Calculated properties

## Al3Tb (#166)
r²SCAN results
Tb 5d PDOS at E_F (states/eV/Tb atom): 0.40
Al 3p PDOS at E_F (states/eV/Al atom): 0.17

## BiGa2Sn (#11)
r2SCAN+rVV10 results
Ga 4s PDOS at E_F (states/eV/Ga atom): 0.088
Ga 4p PDOS at E_F (states/eV/Ga atom): 0.26
Sn 5s PDOS at E_F (states/eV/Sn atom): 0.080
Sn 5p PDOS at E_F (states/eV/Sn atom): 0.39
Bi 6s PDOS at E_F (states/eV/Bi atom): 0.045
Bi 6p PDOS at E_F (states/eV/Bi atom): 0.44

## LaNiRh (#74)
r²SCAN results
La 5d PDOS at E_F (states/eV/La atom): 0.44
La 4f PDOS at E_F (states/eV/La atom): 0.056
Ni 3d PDOS at E_F (states/eV/Ni atom): 0.70
Rh 4d PDOS at E_F (states/eV/Rh atom): 0.48

## K2CeUS4 (P2/m)
r2SCAN+rVV10 results
Ce 5d PDOS at E_F (states/eV/Ce atom): 0.017
Ce 4f PDOS at E_F (states/eV/Ce atom): 0.006
U 6d PDOS at E_F (states/eV/U atom): 0.020
U 5f PDOS at E_F (states/eV/U atom): 0.15
S 3p PDOS at E_F (states/eV/S atom): 0.004

## Ga5RhTi (#123)
r²SCAN results
Ti 3d PDOS at E_F (states/eV/Ti atom): 0.99
Rh 4d PDOS at E_F (states/eV/Rh atom): 0.26
Ga 4s PDOS at E_F (states/eV/Ga atom): 0.052
Ga 4p PDOS at E_F (states/eV/Ga atom): 0.16

## Ga2La3Pd2 (#57)
r²SCAN results
La 5d PDOS at E_F (states/eV/La atom): 0.67
La 4f PDOS at E_F (states/eV/La atom): 0.089
Pd 4d PDOS at E_F (states/eV/Pd atom): 0.16
Ga 4s PDOS at E_F (states/eV/Ga atom): 0.020
Ga 4p PDOS at E_F (states/eV/Ga atom): 0.56

## LaSn7Y2 (#65)
r²SCAN results
La 5d PDOS at E_F (states/eV/La atom): 0.38
La 4f PDOS at E_F (states/eV/La atom): 0.12
Y 4d PDOS at E_F (states/eV/Y atom): 0.43
Sn 5s PDOS at E_F (states/eV/Sn atom): 0.050
Sn 5p PDOS at E_F (states/eV/Sn atom): 0.27

## AlMn5Zr (#62)
r²SCAN results
Zr 4d PDOS at E_F (states/eV/Zr atom): 0.69
Mn 3d PDOS at E_F (states/eV/Mn atom): 0.47
Al 3p PDOS at E_F (states/eV/Al atom): 0.16

## ErTl (#221)
r²SCAN results
Er 5d PDOS at E_F (states/eV/Er atom): 1.03
Tl 6s PDOS at E_F (states/eV/Tl atom): 0.058
Tl 6p PDOS at E_F (states/eV/Tl atom): 0.27

## Sr2FeSnO6 (P4/mmm)
r2SCAN+U results
Sr 4d PDOS at E_F (states/eV/Sr atom): 0.001
Fe 3d PDOS at E_F (states/eV/Fe atom): 0.13
Sn 5s PDOS at E_F (states/eV/Sn atom): 0.005
Sn 5p PDOS at E_F (states/eV/Sn atom): 0.007
O 2p PDOS at E_F (states/eV/O atom): 0.082

## CaPd8Zn4 (#139)
r²SCAN results
Ca 3d PDOS at E_F (states/eV/Ca atom): 0.21
Pd 4d PDOS at E_F (states/eV/Pd atom): 0.23
Zn 3d PDOS at E_F (states/eV/Zn atom): 0.007

## CeReH9 (P63/mmc)
r²SCAN results
Ce 5d PDOS at E_F (states/eV/Ce atom): 0.39
Ce 4f PDOS at E_F (states/eV/Ce atom): 1.10
Re 5d PDOS at E_F (states/eV/Re atom): 0.57
H 1s PDOS at E_F (states/eV/H atom): 0.015

## TiNb4B6 (Cmmm)
r²SCAN results
Ti 3d PDOS at E_F (states/eV/Ti atom): 0.39
Nb 4d PDOS at E_F (states/eV/Nb atom): 0.37
B 2p PDOS at E_F (states/eV/B atom): 0.044

## AlCuTi (#63)
r²SCAN results
Ti 3d PDOS at E_F (states/eV/Ti atom): 1.03
Cu 3d PDOS at E_F (states/eV/Cu atom): 0.091
Al 3p PDOS at E_F (states/eV/Al atom): 0.17

## AgGa4Mg (#10)
r²SCAN results
Ag 4d PDOS at E_F (states/eV/Ag atom): 0.061
Ga 4s PDOS at E_F (states/eV/Ga atom): 0.12
Ga 4p PDOS at E_F (states/eV/Ga atom): 0.29

## Hf2MnPd9 (#123)
r²SCAN results
Hf 5d PDOS at E_F (states/eV/Hf atom): 0.26
Mn 3d PDOS at E_F (states/eV/Mn atom): 0.17
Pd 4d PDOS at E_F (states/eV/Pd atom): 0.21

## AuIn (#194)
r²SCAN results
Au 5d PDOS at E_F (states/eV/Au atom): 0.099
In 5s PDOS at E_F (states/eV/In atom): 0.11
In 5p PDOS at E_F (states/eV/In atom): 0.52

## AuBiMg2 (#123)
r²SCAN results
Au 5d PDOS at E_F (states/eV/Au atom): 0.038
Bi 6s PDOS at E_F (states/eV/Bi atom): 0.023
Bi 6p PDOS at E_F (states/eV/Bi atom): 0.45

## Au11BaPt (#12)
r²SCAN results
Ba 5d PDOS at E_F (states/eV/Ba atom): 0.28
Pt 5d PDOS at E_F (states/eV/Pt atom): 0.41
Au 5d PDOS at E_F (states/eV/Au atom): 0.081

## Al4FeY (#51)
r²SCAN results
Y 4d PDOS at E_F (states/eV/Y atom): 0.32
Fe 3d PDOS at E_F (states/eV/Fe atom): 1.02
Al 3p PDOS at E_F (states/eV/Al atom): 0.18

## La2Pd15Ag2 (R-3m)
r²SCAN results
La 5d PDOS at E_F (states/eV/La atom): 0.26
La 4f PDOS at E_F (states/eV/La atom): 0.027
Pd 4d PDOS at E_F (states/eV/Pd atom): 1.07
Ag 4d PDOS at E_F (states/eV/Ag atom): 0.058

## ScZnZr2 (#71)
r²SCAN results
Sc 3d PDOS at E_F (states/eV/Sc atom): 0.97
Zr 4d PDOS at E_F (states/eV/Zr atom): 0.89
Zn 3d PDOS at E_F (states/eV/Zn atom): 0.014

## BFe4Y (#191)
r²SCAN results
Y 4d PDOS at E_F (states/eV/Y atom): 0.28
Fe 3d PDOS at E_F (states/eV/Fe atom): 0.37
B 2p PDOS at E_F (states/eV/B atom): 0.22

## Cu5O12P2 (#14)
r²SCAN results
Cu 3d PDOS at E_F (states/eV/Cu atom): 0.19
P 3p PDOS at E_F (states/eV/P atom): 0.004
O 2p PDOS at E_F (states/eV/O atom): 0.12

## Pd4SbTe (#36)
r²SCAN results
Pd 4d PDOS at E_F (states/eV/Pd atom): 0.24
Sb 5s PDOS at E_F (states/eV/Sb atom): 0.086
Sb 5p PDOS at E_F (states/eV/Sb atom): 0.30
Te 5s PDOS at E_F (states/eV/Te atom): 0.032
Te 5p PDOS at E_F (states/eV/Te atom): 0.54

## NTc2 (#194)
r²SCAN results
Tc 4d PDOS at E_F (states/eV/Tc atom): 0.59
N 2p PDOS at E_F (states/eV/N atom): 0.17

## Ca3Ge3Pt (#12)
r²SCAN results
Ca 3d PDOS at E_F (states/eV/Ca atom): 0.20
Pt 5d PDOS at E_F (states/eV/Pt atom): 0.26
Ge 4s PDOS at E_F (states/eV/Ge atom): 0.016
Ge 4p PDOS at E_F (states/eV/Ge atom): 0.28

## Pt6RhZn (#123)
r²SCAN results
Rh 4d PDOS at E_F (states/eV/Rh atom): 1.50
Pt 5d PDOS at E_F (states/eV/Pt atom): 0.96
Zn 3d PDOS at E_F (states/eV/Zn atom): 0.011

## Si3Y2 (#44)
r²SCAN results
Y 4d PDOS at E_F (states/eV/Y atom): 0.33
Si 3p PDOS at E_F (states/eV/Si atom): 0.16

## Rh3Sr (#166)
r²SCAN results
Sr 4d PDOS at E_F (states/eV/Sr atom): 0.21
Rh 4d PDOS at E_F (states/eV/Rh atom): 1.18

## Au3NbZr4 (#123)
r²SCAN results
Zr 4d PDOS at E_F (states/eV/Zr atom): 1.17
Nb 4d PDOS at E_F (states/eV/Nb atom): 1.12
Au 5d PDOS at E_F (states/eV/Au atom): 0.14

## Co2HfY (#123)
r²SCAN results
Y 4d PDOS at E_F (states/eV/Y atom): 0.40
Hf 5d PDOS at E_F (states/eV/Hf atom): 0.41
Co 3d PDOS at E_F (states/eV/Co atom): 0.19